Calculations on HfCs2F4Br2 in C2/m, #12 with PET-MAD-S 1.6 (machine-learned potential) (remark: doubtful: it relaxed to a cell whose proportions differ from the given one's by over 8%; without LO-TO splitting) yield a highest phonon wavenumber at q = 0 (without LO–TO splitting) of 553 cm⁻¹.
With r²SCAN, we obtain for FeMoB2 (iron molybdenum boride) in Amm2, #38 a volumetric mass density of 7.661 g/cm^3, a mean distance to the closest neighbouring atom of 2.037 Å, an a-axis lattice constant of 3.029 Å, a length of lattice vector b of 3.096 Å, a unit-cell parameter c of 8.015 Å and a Fe-site bond length averaged over the 6 nearest neighbours of 2.236 Å.
With r²SCAN, we obtain for a Hf3B3C(131) slab in Cmcm, #63 a work function φ of 3.92 eV.
With r²SCAN, we obtain for Y4NiAu3 in Pmm2 a R(450 nm) of 48 %, a R(550 nm) of 58 %, a R(633 nm) of 58 % and a R(650 nm) of 58 %.
With r2SCAN+U, we obtain for NiBa3Sb2O9 in P-3m1, #164 an elastic shear modulus of 87.8 GPa, a modulus of elasticity in tension of 218 GPa, a Poisson ratio of 0.24, a volumetric mass density of 6.99 g/cm^3, a modulus of hydrostatic compression of 141 GPa and a Ranganathan–Ostoja-Starzewski anisotropy index of 0.15. Measurements on NiBa3Sb2O9 (hexagonal elpasolite, P63mc) find a density of 6.64 g/cm³.
With r²SCAN, we obtain for SrPb2OsO6 in P21/c a bulk resistivity times mean free path along the axis where the product is largest of 93.1 ×10⁻¹⁶ Ω m² and a transport spin polarization P_t of 100 %.
Calculations on C4H14Al2N2O10P2 in P21/c, #14 with r2SCAN+rVV10 yield a hole mass 9° off [101] of 2.5 m_e and a hole effective mass along b of 15 m_e.
Calculations on C4H12CoO9 in Cc with r2SCAN+U+rVV10 yield a N_v at 300 K of 7.9e+20 cm⁻³, a splitting between the top valence band and the next same-spin band of 0.00 eV and a depth of the opposite-spin valence-band top below the VBM of 0.27 eV.